Simulation summary

According to PET-MAD-S 1.6 (machine-learned potential), Li$_3$InAg$_2$At$_6$ [#157] has a unit-cell volume (12 atoms) of 482.5 Å³.
At the r2SCAN+rVV10 level, LuCuF$_2$Cl$_2$ [#99] shows a unit-cell volume (6 atoms) of 100.2 Å³.
At the r2SCAN level, BaGdCuTe3 [Cmcm] shows a unit-cell volume of 766.6 Å³ and a number of formula units Z of 4.
At the r2SCAN+U level, Ni2Mn3F10 [C2/m] shows a unit-cell volume of 360.3 Å³, a number of atoms in the cell of 30 and a volume per atom of 12.01 Å³.
According to HSE06+D3, Hg$_3$(BF$_4$)$_2$F$_4$ [#15] has a unit-cell volume (Z = 4) of 1007 Å³ and a volume per atom of 14.81 Å³.
At the MACE-MPA-0 (machine-learned potential) level, Co2Cu3 [R-3m] shows a unit-cell volume (hexagonal axes, Z = 3) of 172.5 Å³ and a volume per atom of 11.50 Å³.
At the HSE03 level, Nb$_2$IrAl$_5$ [#12] shows a unit-cell volume (16 atoms) of 252.8 Å³ and a volume per atom of 15.80 Å³.
According to PBEsol, perovskite-type SmRh$_3$B has a unit-cell volume of 72.98 Å³ and a number of atoms in the cell of 5.
At the PBEsol level, CoGe2 [Pnnm] shows a unit-cell volume of 88.50 Å³ and a number of formula units Z of 2.
According to MS-B86bl, Sc$_2$TiZnN [#123] has a unit-cell volume (Z = 1) of 80.27 Å³.
At the HSE06 level, In$_3$Ga$_4$Sb$_3$Te$_6$ [#22] shows a unit-cell volume of 2154 Å³ and a number of formula units Z of 4.
At the HSE06 level, Zr$_5$Zn [#189] shows a unit-cell volume (Z = 1) of 132.0 Å³ and a volume per atom of 21.99 Å³.
At the RPBE level, In$_3$P$_2$As [#44] shows a unit-cell volume (12 atoms) of 344.6 Å³ and a volume per atom of 28.72 Å³.
According to r2SCAN, KBiO2 [R-3m] has a unit-cell volume (hexagonal axes) of 209.5 Å³ and a number of atoms in the cell of 12.
At the PBEsol level, Ti$_8$CO [#225] shows a unit-cell volume of 569.5 Å³ and a number of atoms in the cell of 40.
At the PBEsol level, HfTiO2S2 [Cmmm] shows a unit-cell volume (12 atoms) of 182.0 Å³.
At the PBEsol level, Zr$_2$N [#136] shows a unit-cell volume (Z = 2) of 94.32 Å³ and a volume per atom of 15.72 Å³.
At the PBEsol level, GaScO$_3$ [#148] shows a unit-cell volume (hexagonal axes, Z = 6) of 318.4 Å³ and a volume per atom of 10.61 Å³.
At the PBEsol level, Ta$_2$VPd$_9$ [#123] shows a unit-cell volume (Z = 1) of 177.7 Å³ and a volume per atom of 14.81 Å³.
According to EAM (force field), CuAl$_6$ [#139] has a unit-cell volume (14 atoms) of 209.8 Å³.
According to r2SCAN, CaPd$_4$SnP$_2$ [#123] has a unit-cell volume (8 atoms) of 141.4 Å³.
According to B3LYP, dolomite calcium magnesium carbonate [#148] has a unit-cell volume (hexagonal axes) of 327.9 Å³ and a number of formula units Z of 3.
At the r2SCAN+U level, LiCeO$_2$ [#14] shows a unit-cell volume of 203.4 Å³ and a number of formula units Z of 4.
According to PBEsol+U, HgZnTe$_2$ [#115] has a unit-cell volume of 123.7 Å³ and a number of atoms in the cell of 4.
According to MACE-MPA-0 (machine-learned potential), Ca3Sc4O9 [R-3] has a unit-cell volume (hexagonal axes, Z = 3) of 641.0 Å³.
According to PBEsol, alpha-cristobalite SiO2 [P41212] has a unit-cell volume (Z = 4) of 154.2 Å³.
At the r2SCAN+rVV10 level, cesium calcium iodide [#194] shows a unit-cell volume of 909.8 Å³ and a number of atoms in the cell of 20.
At the r2SCAN+rVV10 level, Ca2CuNiGe2 [P-4m2] shows a unit-cell volume of 115.2 Å³ and a number of atoms in the cell of 6.
At the r2SCAN level, Pt2Pd2GeSi3 [Pm] shows a unit-cell volume (8 atoms) of 122.5 Å³ and a volume per atom of 15.31 Å³.
According to r2SCAN+U+rVV10, TiCF$_7$ [#3] has a unit-cell volume of 966.2 Å³, a number of atoms in the cell of 72 and a volume per atom of 13.42 Å³.
According to r2SCAN, EuCuIn$_4$ [#63] has a unit-cell volume (24 atoms) of 563.3 Å³.
At the r2SCAN level, Sm$_2$CdGe$_2$ [#127] shows a unit-cell volume (10 atoms) of 235.2 Å³.